Computed values

Y3RhSn3Ge2 (space group P-62m), 119Sn Mössbauer spectrum; r²SCAN; Sn IS vs. CaSnO3 or SnO2 1.99 mm/s; quadrupolar splitting for Sn 1.28 mm/s; principal component of the electric field gradient at the tin site -15.4 ×10²¹ V/m²; electric field gradient asymmetry η at the tin nucleus 0.01
NaTlSnF6 (space group P312), tin-119 Mössbauer spectra; r²SCAN; Sn IS vs. CaSnO3 or SnO2 -0.24 mm/s; quadrupolar splitting for Sn -0.16 mm/s; principal component of the electric field gradient at the tin site 1.95 ×10²¹ V/m²; electric field gradient asymmetry η at the tin nucleus 0.00
Cu2SnF8 (space group C2/m), 119Sn Mössbauer spectrum; r²SCAN; Sn IS vs. CaSnO3 or SnO2 -0.31 mm/s; quadrupolar splitting for Sn -0.47 mm/s; principal component of the electric field gradient at the tin site 5.66 ×10²¹ V/m²; electric field gradient asymmetry η at the tin nucleus 0.28